3C-SiC [F-43m] / AM05 / unit cell volume: 82.99 Å³ / number of atoms in the cell: 8
AuCrS2 [P-3m1] / DFT-PBE / unit-cell volume (4 atoms): 69.34 Å³ / volume per atom: 17.33 Å³
Na2O2·8H2O [C2/c] / DFT (r2SCAN) / unit cell volume (Z = 4): 900.5 Å³
Mn2WAl [P4/mmm] / DFT (r2SCAN) / conventional cell volume (4 atoms): 54.32 Å³
In2AlAs3 [Imm2] / DFT (LDA) / unit cell volume (12 atoms): 305.5 Å³ / volume per atom: 25.46 Å³
RuAl2 [Fddd] / PET-OMAD-S (machine-learned potential) / unit-cell volume (Z = 8): 328.5 Å³
HfTi2O6 [C2/m] / DFT (r2SCAN) / unit cell volume: 206.8 Å³ / number of formula units Z: 2
NaAg3ZrTe4 [P-43m] / r2SCAN+rVV10 / volume of the unit cell: 287.5 Å³ / number of formula units Z: 1
SO2 [P2_1] / SevenNet-l3i5+D3(BJ) (machine-learned potential) / volume of the unit cell (6 atoms): 104.8 Å³ / volume per atom: 17.47 Å³
RuRh5 [C2/m] / DFT-PBEsol / unit-cell volume: 162.0 Å³ / number of formula units Z: 2
Ta3Co4Ge4 [Immm] / DFT-PBEsol / cell volume (22 atoms): 299.1 Å³
BaCdTe2 [I-4m2] / SevenNet-l3i5 (machine-learned potential) / cell volume V: 296.9 Å³ / number of atoms in the cell: 8